At the PET-OMAD-S+D3(BJ) (machine-learned potential) level, C34H44 (space group P-1, no. 2) (remark: doubtful: the cell isn't fully relaxed) shows a volume of the conventional unit cell of 616.7 Å³ and a number of atoms in the cell of 78.
At the LDA level, Heusler GaRu2Nb (space group Fm-3m, no. 225) shows a volume of the conventional unit cell of 225.4 Å³ and a number of formula units Z of 4.
According to PBEsol, AgPd2Cd (space group Fm-3m, no. 225) has a volume of the conventional unit cell (16 atoms) of 256.1 Å³.
At the PBEsol level, cubic perovskite TaSrO3 shows a volume of the conventional unit cell (Z = 1) of 64.85 Å³.
According to SevenNet-0 (machine-learned potential), PbBi (space group R-3m) has a volume of the conventional unit cell (hexagonal axes) of 190.9 Å³ and a number of formula units Z of 3.
At the PBEsol level, Pb2BiTaO6 (space group P4/mmm) shows a volume of the conventional unit cell (10 atoms) of 150.1 Å³.
At the r2SCAN level, Mg4AuGaSi (space group P4/mmm) shows a volume of the conventional unit cell (7 atoms) of 135.0 Å³.
According to r2SCAN, Al5Ru (space group P-3m1, no. 164) has a volume of the conventional unit cell (6 atoms) of 92.07 Å³.
At the r2SCAN level, Ca2LaSi4 (space group Immm) shows a volume of the conventional unit cell (14 atoms) of 317.7 Å³.
At the r2SCAN level, palladosilicide (Pd2Si) shows a volume of the conventional unit cell of 127.0 Å³ and a number of formula units Z of 3.
At the r2SCAN level, SnLiF3 (space group R3m, no. 160) shows a volume of the conventional unit cell (hexagonal axes) of 200.9 Å³ and a number of formula units Z of 3.
According to MACE-MPA-0 (machine-learned potential), NbHfO4 (space group P-4m2, no. 115) has a volume of the conventional unit cell (Z = 1) of 66.34 Å³.
At the mBEEF level, Ni3CoTa2 (space group R-3m, no. 166) shows a volume of the conventional unit cell (hexagonal axes) of 220.6 Å³, a number of formula units Z of 3 and a volume per atom of 12.26 Å³.
At the r²SCAN+rVV10 level, SnS2 (space group Fd-3m, no. 227) shows a volume of the conventional unit cell (Z = 16) of 1114 Å³.
At the r2SCAN level, RbFe2As2 (space group I4/mmm) shows a volume of the conventional unit cell of 228.6 Å³, a number of atoms in the cell of 10 and a volume per atom of 22.86 Å³.
According to LDA, LiNaS (space group P4/nmm, no. 129) has a volume of the conventional unit cell (6 atoms) of 99.03 Å³.
According to PET-MAD-S 1.6+D3(BJ) (machine-learned potential), Sb2STe2 (space group C2/m) has a volume of the conventional unit cell of 300.2 Å³ and a number of atoms in the cell of 10.
According to r2SCAN, Ga2Tl2Se3S (space group C2/c, no. 15) has a volume of the conventional unit cell of 1773 Å³ and a number of formula units Z of 8.
At the rev-vdW-DF2 level, Sn2ZnY (space group P4/nmm, no. 129) shows a volume of the conventional unit cell of 184.6 Å³ and a number of atoms in the cell of 8.
At the vdW-DF-cx level, AuRbS (space group Cmcm, no. 63) shows a volume of the conventional unit cell (12 atoms) of 349.2 Å³.
According to r2SCAN, HgCdTe2 (space group I-42d) has a volume of the conventional unit cell of 565.9 Å³ and a number of formula units Z of 4.
According to HSE06, OsMn5 (space group Amm2, no. 38) has a volume of the conventional unit cell (Z = 2) of 131.0 Å³ and a volume per atom of 10.91 Å³.
According to HSE06, Pt (space group P63/mmc, no. 194) has a volume of the conventional unit cell of 60.72 Å³ and a number of atoms in the cell of 4.
According to r²SCAN+D4, C6H5BrN2 (space group P-1, no. 2) has a volume of the conventional unit cell of 343.0 Å³ and a number of atoms in the cell of 28.